According to WC, TaAl in P-6m2, No. 187 has a cell volume V of 33.82 Å³ and a number of formula units Z of 1.
According to r2SCAN meta-GGA, calcium metavanadate in C2/m, No. 12 has a cell volume V (18 atoms) of 255.1 Å³.
At the SevenNet-0 (machine-learned potential) level, CuBaF3 in Pm-3m shows a cell volume V of 77.21 Å³ and a number of formula units Z of 1.
At the r2SCAN meta-GGA level, BaCuGa3 in I4mm, No. 107 shows a unit cell volume (10 atoms) of 212.8 Å³ and a volume per atom of 21.28 Å³.
At the r2SCAN+rVV10 level, Sr2BN2Cl in R-3m, No. 166 shows a unit-cell volume (hexagonal axes, Z = 3) of 366.8 Å³.
At the r2SCANh level, BaBiO2F in Cmcm, No. 63 shows a conventional cell volume (20 atoms) of 390.8 Å³.
According to HSE06+D3(BJ), As4Te2S in R-3m, No. 166 has a unit cell volume (hexagonal axes, Z = 3) of 473.4 Å³.
According to GGA-PBEsol, FeCo2Ga in P4/mmm, No. 123 has a unit cell volume (4 atoms) of 44.87 Å³ and a volume per atom of 11.22 Å³.
At the GGA-PBEsol level, Ag8Al in I4/mmm, No. 139 shows a unit-cell volume of 296.1 Å³ and a number of formula units Z of 2.
According to rMS-RPBEl, Mn3As in P6_322, No. 182 (remark: not the ground state) has a unit cell volume of 116.7 Å³ and a number of formula units Z of 2.
At the RPBE level, rock-salt SnSe in Fm-3m shows a unit-cell volume (8 atoms) of 228.7 Å³ and a volume per atom of 28.58 Å³.
At the r2SCAN+rVV10 level, Cs4CuGaTe4 in P-1, No. 2 shows a conventional cell volume (Z = 2) of 855.8 Å³.